With DFT-r2SCAN, we obtain for Rb2TlI2Br (P-3m1) a volume of 39.1 Å³/atom.
Calculations on a 2D form of ZrS2 (zirconium disulfide) (bilayer, parallel stacking, S above subsurface S) with DFT (LDA) yield a binding energy of the two layers of 0.210 J/m².
With DFT-r2SCAN, we obtain for CsV2SbO8 (P21/c) a density of 4.08 g/cm³, an energy above competing phases of 8 meV/atom and a cohesive energy of 5.20 eV/atom.
Calculations on Rb6KMnAs4 (Pmn21) with DFT-PBE yield a largest spin moment on one atom of 2.570 μB.
With PET-OMAD, anharmonic (SCPH) (on a structure that the potential relaxed and DFT didn't), we obtain for TlBr (thallium bromide) (P63/mmc) (temperature: 300) a lowest static frequency in the superlattice at 300 K by SCPH in a learned potential of 11 cm⁻¹, a static frequency of the softest mode that doubles the cell at 300 K by SCPH in a learned potential of 12 cm⁻¹, an anharmonicity σ at 300 K by SCPH in a learned potential of 0.51, a vibrational free energy at 300 K by SCPH in a learned potential of -114.6 meV per atom and a temperature from which it is stable by SCPH in a learned potential of 0.0 K.
Calculations on TaW (P4/nmm) (periodic 4/4 multilayer) with DFT-PBEsol yield a calculated band gap of 0.00 eV.
Calculations on NaCaPt2P2 (P-6m2) (wavelength: 633, thickness: 10) with DFT-PBEsol yield a chroma C* of 9, a share of sunlight that a flat surface absorbs of 43 %, a transmittance of daylight through a film 10 nm thick of 50 %, a width of the hyperbolic range of photon energy of 1.05 eV and a contrast of the reflectance between polarisations at 633 nm of 58 points.
With DFT-r2SCAN, we obtain for beta-ytterbium borate a formation energy of -3.12 eV/atom.
With r2SCAN+rVV10, for the best-conducting or the mean polarisation, we obtain for YNi4B (P6/mmm) an energy of the lowest plasmon for the best-conducting or the mean polarisation of 12.13 eV.
Calculations on BaSn2 (P-3m1) with DFT (LDA) yield a density of 6.25 g/cm³ and a states at Fermi level of 0.08 per eV per atom.
Calculations on SiI2Br (C2/m) with r2SCAN+D4 yield a volume of 40.2 Å³/atom.
Calculations on FeRh4Ir (P4/mmm) with DFT-r2SCAN yield a largest atomic moment of 3.21 μB, a magnetisation of 0.00 T, a size of the spin polarisation at Fermi level of 0.0 % and a lead of parallel spins over the best other order of -63 meV per magnetic atom.